Computed values

| Crystal | Symmetry | Case | Theory | Result |
|---|---|---|---|---|
| monoclinic SiS₄O₁₄ | P2₁/c | - | DFT (r2SCAN) | net spin moment 0.0 Bohr magnetons per atom |
| Zn3Al2 | Fddd | - | DFT (r2SCAN) | electric field gradient V_zz at Al -1.61 ×10²¹ V/m²; quadrupole asymmetry parameter for aluminum 0.42; magnitude of C_Q(Al) 5.70 MHz; max. NQR freq. (Al) 1.66 MHz |
| tin(100) bonded to tin dioxide (101) (rutile type) | - | - | r2SCAN+rVV10 | interfacial distance 2.09 angstrom |
| BaAu2SiTe4 | I222 | (010) surface, ending in 2 Te over BaAu2Si, from the bulk band edges | hybrid DFT (HSE06) | surface electron affinity χ 4.4 eV |
| orthorhombic ThLiRbTe₃ | Cmcm | - | r2SCAN+rVV10 | incompressibility 24 GPa |
| tetragonal Sn₃Ba₄O₁₀ | I4/mmm | - | DFT (r2SCAN) | phonon contribution to the Helmholtz free energy (T = 50 K) 52 meV/atom; phonon contribution to the Helmholtz free energy (T = 100 K) 50 meV/atom; phonon contribution to the Helmholtz free energy (T = 200 K) 37 meV/atom; phonon contribution to the Helmholtz free energy (T = 298 K) 15 meV/atom; phonon contribution to the Helmholtz free energy (T = 600 K) -90 meV/atom; phonon contribution to the Helmholtz free energy (T = 1000 K) -286 meV/atom |
| AgInGa4S4Se4 | P-42m | - | B3LYP | calculated band gap 1.6 eV |
| C2/c Nb2O5(100) on Cmc21 Zn2PN3(100) | - | - | r2SCAN+rVV10 | W_sep 1.83 J m-2; minimum interfacial distance 2.01 angstrom; interface dipole Δ 1.16 eV |
| monoclinic TaYO₄ | P2₁/c | - | DFT (r2SCAN) | density-of-states mass of conduction electrons 3.7 m₀; N_c at 300 K 1.8e+20 cm^-3; CB1–CB2 separation 0.00 eV; effective mass of holes 3.6 m₀; m*_DOS,h 6.1 m₀; effective DOS N_v (T = 300 K) 3.8e+20 cm^-3 |
| HgAs2 | P63/mmc | - | Boltzmann transport in two models of scattering (r2SCAN's bands fitted to HSE06's, with spin-orbit coupling) | two-signed thermoelectric power at T = 600 K 0.0 uV/K |
| monoclinic SnMnSe₄ | P2/m | at 600 K | r2SCAN+rVV10 | third- to second-order force ratio F_3/F_2 in percent at classical thermal displacements 29; four-phonon percentage of the total scattering rate of heat-carrying phonons 10; wave-like tunneling share of κ_L in percent 2 |
| tetragonal PbV₂BaO₆ | P4/mmm | - | PBEsol+DMFT | largest long-lived d-shell local moment in the paramagnetic state 0.439 μ_B; largest unscreened (instantaneous) d-shell local moment 1.592 μ_B; mass enhancement factor 1.673 |
| wolframite-type TaGaO₄ | - | +2% biaxial strain in the (010) plane | HSE06+BSE | exciton binding energy (lowest direct state) 0.569 eV; BSE refractive index at 589 nm 2.277 |
| TiAuCu2 | Fm-3m | - | OFR2 | formation enthalpy -0.2 eV per atom |
| tetragonal In₃AgP₂Se₂ | P-4m2 | neutral phosphorus monovacancy, P-rich | r2SCAN+rVV10 | unrelaxed defect formation energy 3.05 eV; variation of the total magnetic moment 0.9 μ_B |
| hexagonal Mn₆LuGe₆ | P6/mmm | - | DFT (r2SCAN) | formation enthalpy -0.3 eV per atom |